DFT results

ScInO3 in R-3 by a fit to the RPA's screening (on r2SCAN's bands) → range-separation parameter μ 1.45 Å⁻¹
O8Se2Si in No. 15 by a fit to the RPA's screening (on r2SCAN's bands) → range-separation parameter μ 1.39 Å⁻¹
trigonal yttrium oxide fluoride by a fit to the RPA's screening (on r2SCAN's bands) → range-separation parameter μ 1.46 Å⁻¹
Cd4Ge2Mg2Se5Te3 in No. 156 by a fit to the RPA's screening (on r2SCAN's bands) → range-separation parameter μ 1.13 Å⁻¹
B3NbO13Ti3 in No. 146 by a fit to the RPA's screening (on r2SCAN's bands) → range-separation parameter μ 1.43 Å⁻¹
Be4SeTe3 in No. 115 by a fit to the RPA's screening (on r2SCAN's bands) → range-separation parameter μ 1.22 Å⁻¹
MoN4Si2 in No. 160 by a fit to the RPA's screening (on r2SCAN's bands) → range-separation parameter μ 1.43 Å⁻¹
orthorhombic lanthanum scandium oxide in No. 62 by a fit to the RPA's screening (on r2SCAN's bands) → range-separation parameter μ 1.44 Å⁻¹
AgZn2AlO4 (silver zinc aluminum oxide) in No. 121 by a fit to the RPA's screening (on r2SCAN's bands) → range-separation parameter μ 1.40 Å⁻¹
Sr3Nb2O8 in R-3m by a fit to the RPA's screening (on r2SCAN's bands) → range-separation parameter μ 1.38 Å⁻¹